MgAl2SnAs4 (I-42m, #121) by r2SCAN+rVV10 -> r2SCAN-BTE κl ∥ a at 300 K 21.11 W m⁻¹ K⁻¹, lattice thermal conductivity along the b axis at 300 K (BTE, r2SCAN) 21.11 W m⁻¹ K⁻¹, κL along c at 300 K (r2SCAN-BTE) 18.60 W m⁻¹ K⁻¹, mean free path above which phonons carry half of the heat at 300 K (Boltzmann transport, r²SCAN) 238.3 nm, average LTC at 300 K excluding isotope scattering, from r2SCAN Boltzmann transport calculations 20.84 W m⁻¹ K⁻¹, four-phonon contribution to the total scattering rate of heat-carrying phonons at 300 K (BTE, r2SCAN) 10.0 %
MgNiO2 (Pmmm) by mBJ -> largest atomic spin magnetic moment 1.723 Bohr magnetons